Simulation summary

When rhombohedral CeNaS2 (#166) is calculated with DFT (PBEsol), the unit cell volume (hexagonal axes, Z = 3) is 283.8 Å³ and the volume per atom is 23.65 Å³.
When trigonal Ba3Cd2Mg4Sb6 (#164) is calculated with DFT (PBE), the unit cell volume is 495.1 Å³, the number of formula units Z is 1 and the volume per atom is 33.01 Å³.
When tetragonal AgPt4Sb3Sr2 (#115) is calculated with DFT (PBEsol), the cell volume V (Z = 1) is 222.7 Å³ and the volume per atom is 22.27 Å³.
When tetragonal C5Si2Sn (#82) is calculated with DFT (PBEsol), the unit cell volume (Z = 2) is 162.9 Å³.